{"compound": "amorphous Fe69Ni16B15", "method": "DFT (r2SCAN)", "remark": "a learned potential made the glass", "mass density [g/cm3]": 7.63}
{"compound": "C4H6N2Te2Ge", "space_group": "Pmmn", "system": "at a pressure of 1 GPa", "method": "r2SCAN+D3(BJ)-ATM+SOC", "calculated VBM–CBM gap [eV]": 2.46}
{"compound": "IrCuZnGa", "space_group": "I-4m2", "method": "DFT (r2SCAN)", "bulk modulus B0 [GPa]": 185}
{"compound": "KAgZnS2", "space_group": "Cmme", "method": "r2SCAN+rVV10", "electron effective mass me* along the b direction [m0]": 0.33, "effective electron mass in the a direction [m0]": 0.42, "electron mass parallel to the c-axis [m0]": 0.47}
{"compound": "ZrPtGe(101) [Pnma]/Ru(10-11) [P63/mmc] junction", "method": "r2SCAN+rVV10", "work of separation [J/m2]": 4.43, "minimum interfacial distance [Å]": 2.34, "Φ(ZrPtGe) − Φ(Ru) [eV]": -1.18}
{"compound": "Sr(NH3)2Br2", "space_group": "C2/m", "method": "r2SCAN+rVV10", "average Bader volume per Sr atom [Å3]": 19.3, "average Bader volume per N atom [Å3]": 20.4, "average Bader volume per H atom [Å3]": 4.3, "average Bader volume per Br atom [Å3]": 45.8}
{"compound": "Pb2InNpCl8", "space_group": "P2/m", "method": "hybrid DFT (HSE06)", "calculated smallest direct gap [eV]": 3.02}
{"compound": "PdSn5", "space_group": "I4/mcm", "method": "DFT (r2SCAN)", "C11 [GPa]": 92.7, "C12 [GPa]": 39.8, "C13 [GPa]": 46.6, "C33 [GPa]": 63.4, "C44 [GPa]": 6.6, "C66 [GPa]": 24.9}
{"compound": "MnPt2Zn2", "space_group": "Cmmm", "method": "DFT (r2SCAN)", "Zn quadrupolar coupling constant CQ (absolute value) [MHz]": 9.68, "max. NQR freq. (Zn) [MHz]": 2.63}
{"compound": "MgCoBO4", "space_group": "Pnma", "system": "Co on Mg's site", "method": "hybrid DFT (HSE06)", "charge-state transition level (+/0) referenced to the VBM [eV]": 1.31, "donor ionization energy (+/0) [eV]": 3.09, "acceptor ionization energy (0/−) [eV]": 4.23, "charge-state transition level (0/−) under the CBM [eV]": 0.18}
{"compound": "In2GaP3", "space_group": "R3", "method": "DFT (r2SCAN)", "a [Å]": 7.027, "lattice parameter c [Å]": 20.06, "ρ [g/cm3]": 4.556, "average nearest-neighbor distance [Å]": 2.442}
{"compound": "Y2GaSi", "space_group": "P21/m", "method": "DFT (r2SCAN)", "shear modulus G [GPa]": 61.9, "Young modulus [GPa]": 148, "Poisson's ratio (μ)": 0.20, "ρ [g/cm3]": 5.02, "bulk modulus under hydrostatic loading [GPa]": 82.2, "universal anisotropy index A^U": 0.25}
{"compound": "YAgTe2", "space_group": "R3m", "method": "hybrid DFT (HSE06)", "V/N [Å³ per atom]": 32.3}
{"compound": "Zr2NiSb2", "space_group": "P63/mmc", "method": "DFT (r2SCAN)", "plasma energy [eV]": 2.11, "Fermi-surface rms average of vF [×10⁵ m/s]": 4.02, "ρλ [×10⁻¹⁶ Ω m²]": 47.7, "minimum plasma energy ħω_p [eV]": 1.81, "max. plasma freq. [eV]": 2.60, "ρ × λ (best axis) [×10⁻¹⁶ Ω m²]": 32.8}
{"compound": "TiRh3Zn2", "space_group": "Cmmm", "method": "DFT (r2SCAN)", "shear modulus G [GPa]": 85.9, "Young modulus [GPa]": 226, "Poisson's ratio (μ)": 0.32, "ρ [g/cm3]": 9.88, "bulk modulus under hydrostatic loading [GPa]": 204, "universal anisotropy index A^U": 0.24}
{"compound": "Mg3Ga2O6", "space_group": "R3m", "method": "DFT (PBEsol)", "electron effective mass [m0]": 0.28}
{"compound": "LiYCdCl6", "space_group": "P-31c", "method": "r2SCAN+rVV10", "electron DOS mass mde [m0]": 0.91, "Nc at 300 K [cm^-3]": 2.2e+19, "energy separation to the next conduction band [eV]": 0.02, "effective hole mass [m0]": 3.4, "valence-band density-of-states effective mass [m0]": 4.7, "effective DOS Nv (T = 300 K) [cm^-3]": 2.6e+20}
{"compound": "VMnRu2", "space_group": "Fm-3m", "method": "DFT (r2SCAN)", "absorptive part of the interband relative permittivity at 3 eV": 27, "absorptive part of the interband relative permittivity at 5 eV": 12}
{"compound": "PdAuGa2", "space_group": "C2/m", "method": "DFT (r2SCAN)", "worst-axis ρ0λ [×10⁻¹⁶ Ω m²]": 14.9}
{"compound": "strontium dinitrate", "space_group": "Pa-3", "system": "Vac(Sr)[0], strontium chemical potential at its upper limit", "method": "DFT (r2SCAN)", "unrelaxed defect formation energy [eV]": 12.20, "variation of the total magnetic moment [μ_B]": 2}
{"compound": "Heusler Co2MnGa", "space_group": "Fm-3m", "system": "at 300 K", "method": "DFT (r2SCAN)", "wavenumber below which vibrational modes carry 50% of the heat current [cm⁻¹]": 165, "wavenumber below which vibrational modes carry 90% of the heat current [cm⁻¹]": 233}
{"compound": "AgBiMnCl6", "space_group": "P-31c", "method": "r2SCAN+U+rVV10", "E_form [eV atom⁻¹]": -1.18}
{"compound": "CsRb2KI4", "space_group": "P2/m", "method": "r2SCAN+rVV10", "average Bader charge of Cs [e]": 0.80, "average Bader charge of Rb [e]": 0.82, "average Bader charge of K [e]": 0.84, "average Bader charge of I [e]": -0.82}
{"compound": "NaMoP2O7", "space_group": "P21/c", "method": "r2SCAN+U", "magnetization M [μB per atom]": 0.00}